{"formula": "Ni3Si", "sg": "Pm-3m", "xc": "DFT-r2SCAN", "unit cell volume [Å³]": 41.65, "number of atoms in the cell": 4, "volume per atom [Å³]": 10.41}
{"formula": "TaNbN2", "sg": "Pmm2, orthorhombic", "xc": "PET-OMat-S (machine-learned potential)", "unit cell volume [Å³]": 44.13, "number of formula units Z": 1}
{"formula": "TiWCN", "sg": "Cm, monoclinic", "xc": "DFT-PBEsol", "unit cell volume (24 atoms) [Å³]": 237.6, "volume per atom [Å³]": 9.899}
{"formula": "Pb4HgSe2Te3", "sg": "I4mm", "xc": "r2SCAN+rVV10", "unit cell volume (Z = 2) [Å³]": 619.3}
{"formula": "GePbC", "sg": "I41md, tetragonal", "xc": "MACE-MPA-0 (machine-learned potential)", "remark": "doubtful: it relaxed to a cell whose proportions differ from the given one's by over 8%", "unit cell volume (Z = 4) [Å³]": 236.0}
{"formula": "Mo4RuCo", "sg": "R-3m", "xc": "DFT (LDA)", "unit cell volume (hexagonal axes, 18 atoms) [Å³]": 282.1, "volume per atom [Å³]": 15.67}
{"formula": "α-elemental iron", "xc": "vdW-DF-cx", "unit cell volume [Å³]": 21.84, "number of atoms in the cell": 2}
{"formula": "MoZr2N", "sg": "Immm", "xc": "DFT-r2SCAN", "unit cell volume [Å³]": 133.9, "number of formula units Z": 2, "volume per atom [Å³]": 16.74}
{"formula": "YHfNO2", "sg": "I212121, orthorhombic", "xc": "DFT-r2SCAN", "unit cell volume [Å³]": 259.5, "number of atoms in the cell": 20}
{"formula": "Rh3Co7", "sg": "Amm2, orthorhombic", "xc": "DFT-r2SCAN", "unit cell volume [Å³]": 237.1, "number of atoms in the cell": 20, "volume per atom [Å³]": 11.85}
{"formula": "BaCuF4", "sg": "I4/mcm, tetragonal", "xc": "r2SCAN+U", "unit cell volume [Å³]": 392.4, "number of atoms in the cell": 24}
{"formula": "TaRh", "sg": "P4/mmm, tetragonal", "xc": "r2SCAN+SOC", "unit cell volume [Å³]": 31.22, "number of formula units Z": 1}
{"formula": "Bi3AsSe3", "sg": "P21/m, monoclinic", "xc": "DFT-r2SCAN", "unit cell volume [Å³]": 433.0, "number of formula units Z": 2}
{"formula": "Hf2ReCo3", "sg": "P63/mmc, hexagonal", "xc": "DFT-r2SCAN", "unit cell volume (12 atoms) [Å³]": 169.2}
{"formula": "antimony(III) azide (Sb(N3)3)", "sg": "R-3, rhombohedral", "xc": "r2SCAN+D4", "unit cell volume (hexagonal axes, 60 atoms) [Å³]": 859.2, "volume per atom [Å³]": 14.32}
{"formula": "FeSi-type ruthenium monosilicide", "sg": "P213, cubic", "xc": "DFT-r2SCAN", "unit cell volume (8 atoms) [Å³]": 104.4}
{"formula": "Ti5CoZn4", "sg": "P4/mmm, tetragonal", "xc": "r2SCAN+rVV10", "unit cell volume [Å³]": 145.7, "number of formula units Z": 1}
{"formula": "SnGe3SSe3", "sg": "R3m", "xc": "DFT (LDA)", "unit cell volume (hexagonal axes, 24 atoms) [Å³]": 523.1}
{"formula": "LaTe2", "sg": "P21/c", "xc": "DFT-r2SCAN", "unit cell volume [Å³]": 391.5, "number of formula units Z": 4, "volume per atom [Å³]": 32.62}
{"formula": "C16 Zr2Ni", "sg": "I4/mcm, tetragonal", "xc": "vdW-DF3-opt2", "unit cell volume [Å³]": 215.3, "number of formula units Z": 4}
{"formula": "YVO3", "sg": "Pm-3m, cubic", "xc": "DFT-r2SCAN", "remark": "doubtful", "unit cell volume (5 atoms) [Å³]": 56.06, "volume per atom [Å³]": 11.21}
{"formula": "ScMgRh4Pb2", "sg": "R-3m", "xc": "DFT-r2SCAN", "unit cell volume (hexagonal axes) [Å³]": 402.7, "number of atoms in the cell": 24}
{"formula": "Ge5SnSe4Te2", "sg": "Pmm2", "xc": "DFT-r2SCAN", "unit cell volume [Å³]": 297.8, "number of formula units Z": 1}
{"formula": "Rh6ZnAgGa4", "sg": "I4/mmm, tetragonal", "xc": "r2SCAN+SOC", "unit cell volume [Å³]": 332.3, "number of atoms in the cell": 24}
{"formula": "VIr", "sg": "Pmma", "xc": "DFT-r2SCAN", "unit cell volume (4 atoms) [Å³]": 54.65}
{"formula": "PbSrNb2O6", "sg": "I-42m, tetragonal", "xc": "SevenNet-0 (machine-learned potential)", "unit cell volume (20 atoms) [Å³]": 273.8}
{"formula": "Nb3Se2I4", "sg": "Cc", "xc": "r2SCAN+rVV10", "unit cell volume [Å³]": 1032, "number of atoms in the cell": 36, "volume per atom [Å³]": 28.66}
{"formula": "In3Al3PSb5", "sg": "P3m1, trigonal", "xc": "PET-MAD-S 1.6 (machine-learned potential)", "unit cell volume (12 atoms) [Å³]": 366.4, "volume per atom [Å³]": 30.53}
{"formula": "ordered Mg0.5Cd0.5S", "sg": "P4/mmm, tetragonal", "xc": "BLYP", "unit cell volume [Å³]": 82.06, "number of atoms in the cell": 4}
{"formula": "Cu3AuAl2", "sg": "C2/m", "xc": "DFT-r2SCAN", "unit cell volume [Å³]": 325.0, "number of formula units Z": 4}
{"formula": "NaTaN2", "sg": "Pna21", "xc": "r2SCAN+rVV10", "unit cell volume (Z = 4) [Å³]": 245.0}
{"formula": "Mg3NiU2Ru3SbO20", "sg": "Cmm2", "xc": "DFT-r2SCAN", "unit cell volume [Å³]": 679.8, "number of formula units Z": 2}